Simulation summary

Compound	Space group	Functional	Remark	Heat of formation [eV per atom]
Tl2LiIrCl6	I4/m	DFT-LDA	doubtful: it includes the strain energy of another functional's geometry	-1.10
ScHfCr4	F222	r2SCAN meta-GGA	-	0.15